{"compound": "Co₆NiGe₄", "space_group": "P3m1", "method": "PBEsol+DMFT", "largest lasting moment of a d shell in the paramagnet [μB]": 0.552, "largest instantaneous moment of a d shell [μB]": 1.508, "mass enhancement of the quasiparticles": 1.706}